Simulation summary

Crystal	Symmetry	Method	Remark	Result
Ti2CoAu	P4/mmm	EAM (force field)	doubtful: it relaxed to a cell whose proportions differ from the given one's by over 8%	conventional cell volume 64.17 Å³; number of formula units Z 1; volume per atom 16.04 Å³
ordered Ge0.6Si0.4	R3m	DFT (PBE)	-	cell volume (hexagonal axes) 669.3 Å³; number of atoms in the cell 30
NbO2	I41/amd	SevenNet-0 (machine-learned potential)	-	cell volume (Z = 4) 156.4 Å³
Ag3LiNa2C6	R32	PET-OMat-S+D3(BJ) (machine-learned potential)	-	unit cell volume (hexagonal axes) 693.2 Å³; number of formula units Z 3